DFT results

With r2SCAN meta-GGA, we obtain for tetragonal Nb2Rh2In (P4/mbm) an average imaginary part of the interband relative permittivity (800–2500 nm) of 38.